First-principles data

1. MgPtH [P4/mmm], (110)-oriented surface: r2SCAN workfunction 4.10 eV
2. zinc-blende Si0.5Ge0.5, As_Si–V_Ge complex, compositionally ordered alloy: HSE06 (remark: As_Si–v_Ge(-2) can rearrange into a lower defect) magnetic moment (q = -2) 1 Bohr magnetons
3. RbKUS4 [Cmcm]: r²SCAN+rVV10 formation energy relative to the convex hull 55 meV/atom, atomisation energy per atom 4.33 eV/atom, mass density 3.84 g/cm^3, formation energy with SOC -1.487 eV/atom
4. zinc-blende CrN, double counting: fixed, bands: pbesol, kelvin: 600: PBEsol+DMFT at 600 K with a fixed double counting magnetic-ion character at the poorer band edge in DMFT, set to 0 if gapless or if a wide band determines the gap 0.00 %
5. P-4m2 InGaP2(001) [zincblende (100)] on I-42d MgGeP2(001): HSE06 (remark: not checked against measurements) VBO (film relative to the substrate) 0.25 eV, CBO (film relative to the substrate) -0.03 eV
6. BaNd2PtO5 [P4/mbm]: r2SCAN Ba-site Vzz -5.20 ×10²¹ V/m², Ba quadrupolar asymmetry parameter ηQ 0.00, Ba NQCC (absolute value) 29.7 MHz, maximum barium nuclear quadrupole resonance (NQR) frequency 14.8 MHz
7. film of P2O5(100) (Pnma) on Ge(110) (Fd-3m): r²SCAN+rVV10 work per unit area to separate the interface into two free surfaces 0.232 J/m², shortest distance across the interface 2.59 Å, potential step due to the interface dipole 0.00508 eV
8. BaSr8In2 [C2/m]: r2SCAN μ_0M_s 0.013 T, P(EF) 16 %
9. PbHg6Te7 [R3m]: PBEsol E_form -0.11 eV/atom
10. CaSc2O3 [P-3m1]: r2SCAN E_form -3.14 eV/atom
11. rock-salt NbN: LAK (remark: doubtful) N(E) within ~0.2 eV of EF 0.452 states/eV per atom
12. melt-quenched amorphous HfO2-Nb2O5-La2O3 (molar ratio 84.4:9.8:5.8): r²SCAN+rVV10 (remark: a learned potential made the glass) average Born dynamical charge of hafnium 5.05 e, average Born dynamical charge of lanthanum 4.42 e, average Born dynamical charge of niobium 5.77 e, average Born dynamical charge of oxygen -2.51 e
13. KNa2TlCl4 [P2/m]: r²SCAN+rVV10 K 3p orbital occupancy per atom 6.0, centroid of the occupied K 3p PDOS (E_VBM = 0) -12.13 eV, Tl 6s orbital occupancy per atom 1.9, centroid of the occupied Tl 6s PDOS (E_VBM = 0) -3.14 eV, Tl 6p orbital occupancy per atom 0.8, Cl 3p orbital occupancy per atom 5.7
14. CsCl-type CsAu: PBE E_form -0.33 eV/atom
15. Cs2LiAlCl6 [Fm-3m]: HSE06+BSE lowest direct exciton binding energy 0.868 eV, index of refraction at 589 nm (excitons included) 1.871
16. Ag2MoO4 [Fddd]: r2SCAN mass density 5.79 g/cm^3, signed distance to the hull of all other phases (positive above) 17 meV/atom, atomisation energy per atom 4.54 eV/atom [lab value: Ag2MoO4 (Fd-3m): density 6.18 g/cm³]